When conduction-band electrons in double perovskite Sr2CdTeO6 is calculated with HSE06 with spin–orbit coupling, the Seebeck coefficient at 300 K (doping 1e+18 per cm³) is -371 μV/K, the Seebeck coefficient at 300 K (doping 1e+19 per cm³) is -184 μV/K and the Seebeck coefficient at 300 K (doping 1e+20 per cm³) is -55 μV/K. We ran r²SCAN on Ca2BiVO6 in Cmc21 (remark: signs depend on the cell's orientation) and found that its piezoelectric strain coefficient (d15) is 0.6 pC/N, its piezoelectric strain coefficient (d24) is -2.9 pC/N, its piezoelectric strain coefficient (d31) is 0.2 pC/N, its piezoelectric strain coefficient (d32) is 6.7 pC/N and its piezoelectric strain coefficient (d33) is -1.8 pC/N. When La2Rh4Sn3 in Cmce is calculated with r²SCAN, the mean interband ε2 from 800 to 2500 nm is 39. When CrTaMoO6 in C2/c is calculated with r2SCAN+U, the hole mass (at 12° from c) is 1.4 m_e, the hole mass (along b) is 2.0 m_e and the hole mass (at 12° from the normal to the bc plane) is 9.0 m_e.